Simulation summary

PET-OMat-S (machine-learned potential) run on intermetallic Fe5Pt6Ni (#65) finished: unit cell volume = 333.7 Å³, number of formula units Z = 2